Calculated properties

1. Pb6S5 [C2/m]: r2SCAN with spin-orbit coupling signed inversion gap at the r2SCAN level (positive if normal, negative if inverted) -0.33 eV
2. monoclinic Nb₂TlPS₁₀ [Pc]: r2SCAN+SOC SOC-induced valence-band spin splitting 4 meV, spin splitting ΔCB 14 meV
3. rhombohedral PbCu₆ [R3̄m]: HISS+SOC (remark: doubtful: it relaxed to a cell whose proportions differ from the given one's by over 8%) volume per atom 13.9 A^3/atom
4. cubic Sn₃As₄ [P4̄3m]: r2SCAN+rVV10 specific isochoric heat capacity cv at T = 298 K 0.254 J g⁻¹ K⁻¹